Simulation summary

Within r²SCAN, InRuO4 (space group P2/c, no. 13) is found to have an energy above hull of 0.0 meV/atom, a cohesive energy of 4.72 eV/atom and a density of 6.65 g/cm³.
Within r2SCAN+rVV10, C8H13ClN2O4Pd (space group P2_1/m, no. 11) is found to have an energy above hull of 542 meV/atom, a cohesive energy of 4.17 eV/atom and a density of 1.89 g/cm³.
Within r²SCAN, Rb2Lu2(Te4O10)(TeO3)2 (space group P-1, no. 2) is found to have an energy above hull of 0.0 meV/atom, a cohesive energy of 4.46 eV/atom, a density of 5.33 g/cm³ and a formation energy with spin-orbit coupling of -1.782 eV/atom.
Cs2Pb2O3 (space group I2_13, no. 199) was studied in r2SCAN+rVV10, where its energy above hull equals 0.0 meV/atom, its cohesive energy equals 3.76 eV/atom, its density equals 6.63 g/cm³ and its formation energy with spin-orbit coupling equals -1.379 eV/atom.
Within r²SCAN, Y4CN (space group Imma, no. 74) is found to have an energy above hull of 40 meV/atom, a cohesive energy of 5.64 eV/atom and a density of 4.83 g/cm³.
Within r2SCAN+rVV10, KPbSnBr6 (space group P-31c) is found to have an energy above hull of 95 meV/atom, a cohesive energy of 2.90 eV/atom, a density of 4.28 g/cm³ and a formation energy with spin-orbit coupling of -1.041 eV/atom.
Within r2SCAN+rVV10, BaGa2GeSe6 (space group P1, no. 1) is found to have an energy above hull of 0.0 meV/atom, a cohesive energy of 3.84 eV/atom and a density of 5.15 g/cm³. In the lab, BaGa2GeSe6 (trigonal, R3) shows a density of 5.201 g/cm³ (calculated from lattice parameters, X-ray).
RbPbSmBr6 (space group P-31c, no. 163) was studied in r2SCAN+rVV10 (remark: 4f levels left out), where its energy above hull equals 50 meV/atom, its density equals 4.34 g/cm³ and its formation energy with spin-orbit coupling equals -1.705 eV/atom.
NpHf2Se6 (space group C2/m) was studied in r2SCAN+rVV10, where its energy above hull equals 63 meV/atom, its cohesive energy equals 5.35 eV/atom, its density equals 7.19 g/cm³ and its formation energy with spin-orbit coupling equals -1.512 eV/atom.
Within r²SCAN, CuMg14AlO16 (space group Pmmm, no. 47) is found to have an energy above hull of 55 meV/atom, a cohesive energy of 5.24 eV/atom and a density of 3.84 g/cm³.
Within r2SCAN+U, Ba2CuZnMn2F14 (space group C2/c, no. 15) is found to have an energy above hull of 22 meV/atom and a density of 4.94 g/cm³.
Ba2SiO2S2 (space group P21/m) was studied in r²SCAN, where its energy above hull equals 110 meV/atom, its cohesive energy equals 5.48 eV/atom and its density equals 4.28 g/cm³.
Within r2SCAN+rVV10, C20H14F4I2N2O4 (space group P-1, no. 2) is found to have an energy above hull of 341 meV/atom, a cohesive energy of 4.96 eV/atom, a density of 2.15 g/cm³ and a formation energy with spin-orbit coupling of -0.304 eV/atom.
Within r2SCAN+rVV10, RbSrGeCl5 (space group C2/c, no. 15) is found to have an energy above hull of 107 meV/atom, a cohesive energy of 3.65 eV/atom and a density of 2.72 g/cm³.
C2H14N2O6P2 (space group P21/c) was studied in r2SCAN+rVV10, where its energy above hull equals 87 meV/atom, its cohesive energy equals 4.06 eV/atom and its density equals 1.67 g/cm³.
K3VO2(SO4)2 (space group P2_1, no. 4) was studied in r²SCAN, where its energy above hull equals 7 meV/atom, its cohesive energy equals 4.66 eV/atom and its density equals 2.52 g/cm³.
CsPrCr2O8 (space group P-3m1, no. 164) was studied in r²SCAN (remark: 4f levels left out), where its energy above hull equals 1 meV/atom and its density equals 3.34 g/cm³.
Pr2OSe2 (space group P2_1/c, no. 14) was studied in r²SCAN (remark: 4f levels left out), where its energy above hull equals 5 meV/atom and its density equals 6.29 g/cm³.
Within r²SCAN, AlH2P3O10 (space group P2_1/c, no. 14) is found to have an energy above hull of 0.0 meV/atom, a cohesive energy of 5.22 eV/atom and a density of 2.65 g/cm³.
Ca2ErRuO6 (space group P2_1/c, no. 14) was studied in r²SCAN (remark: 4f levels left out), where its energy above hull equals 0.0 meV/atom, its density equals 5.88 g/cm³ and its net moment without 4f moments equals 0.00 μB per formula unit.
Rb2SnSeS2 (space group C2/m, no. 12) was studied in r2SCAN+rVV10, where its energy above hull equals 0.0 meV/atom, its cohesive energy equals 3.43 eV/atom, its density equals 3.60 g/cm³ and its formation energy with spin-orbit coupling equals -1.101 eV/atom.
Within r2SCAN+rVV10, Na2TlAsCl6 (space group R3, no. 146) is found to have an energy above hull of 68 meV/atom, a cohesive energy of 2.96 eV/atom, a density of 3.37 g/cm³ and a formation energy with spin-orbit coupling of -1.382 eV/atom.
Within r2SCAN+rVV10, Ba3Ga2Sb4 (space group C2/c, no. 15) is found to have an energy above hull of 46 meV/atom, a cohesive energy of 3.55 eV/atom, a density of 5.37 g/cm³ and a formation energy with spin-orbit coupling of -0.889 eV/atom.
NaCaTmBr6 (space group P-31c, no. 163) was studied in r2SCAN+rVV10 (remark: 4f levels left out), where its energy above hull equals 0.0 meV/atom and its density equals 4.19 g/cm³.